[PBEsol] CoVSi4 [R-3m]: unit cell volume (hexagonal axes, Z = 6) = 491.0 Å³
[LDA] ordered BeGeP1.5Sb0.5 [C2]: unit cell volume = 296.7 Å³, number of atoms in the cell = 16
[PBE] cubic BSb: unit cell volume = 147.2 Å³, number of formula units Z = 4
[PBE] CaIr5B4 [Fmm2]: unit cell volume (40 atoms) = 602.8 Å³
[r2SCAN] SnCu5Th [Pnma]: unit cell volume (Z = 4) = 443.8 Å³, volume per atom = 15.85 Å³
[r2SCAN] CdPb2S3 [Cmcm]: unit cell volume = 593.9 Å³, number of atoms in the cell = 24
[vdW-DF3-opt1] cubic SnBaO3 [Pm-3m]: unit cell volume (5 atoms) = 70.11 Å³
[LDA] CoNb [Pm-3m] (remark: doubtful): unit cell volume = 26.90 Å³, number of atoms in the cell = 2
[PET-OMAD-S (machine-learned potential)] TiZrC2 [P4/mmm]: unit cell volume = 45.64 Å³, number of formula units Z = 1, volume per atom = 11.41 Å³
[rev-vdW-DF2] Se3Br2 [C2/m]: unit cell volume (20 atoms) = 663.6 Å³
[r2SCAN+rVV10] UAuRbTeSe2 [Cmcm]: unit cell volume (Z = 4) = 737.0 Å³
[PET-MAD-S 1.6 (machine-learned potential)] NiBaO2 [Cmcm]: unit cell volume (16 atoms) = 250.0 Å³, volume per atom = 15.62 Å³
[r2SCAN+rVV10] CaIn5S8 [F-43m]: unit cell volume (Z = 4) = 1358 Å³
[PET-OMAD-S (machine-learned potential)] Pb2SSe [Pmm2]: unit cell volume = 108.5 Å³, number of formula units Z = 1
[PBEsol] NiMo3Ti2 [P3m1]: unit cell volume (Z = 1) = 89.47 Å³, volume per atom = 14.91 Å³
[r2SCAN+rVV10] ScGeSeF5 [Imma]: unit cell volume (Z = 4) = 635.2 Å³
[rVV10] ordered LaSe0.5S0.5At [Cm]: unit cell volume = 456.2 Å³, number of atoms in the cell = 12
[LDA] SnKCsF6 [P3m1]: unit cell volume (9 atoms) = 145.2 Å³, volume per atom = 16.14 Å³
[r2SCAN] BiCrO3 [Pnma]: unit cell volume (20 atoms) = 232.4 Å³, volume per atom = 11.62 Å³
[PBEsol] MgNi2O3 [Immm] (remark: not the ground state): unit cell volume = 108.3 Å³, number of formula units Z = 2
[HSE06] SnTaV2 [Cmcm]: unit cell volume (16 atoms) = 257.5 Å³, volume per atom = 16.09 Å³
[PBE] TiGe [P63/mmc] (remark: doubtful): unit cell volume = 86.81 Å³, number of formula units Z = 2
[PET-OMAD-S (machine-learned potential)] ordered CdS0.5Te0.5 [P3m1]: unit cell volume = 117.0 Å³, number of atoms in the cell = 4
[r2SCAN] AlPt2TiCa [I-4m2]: unit cell volume (Z = 2) = 192.6 Å³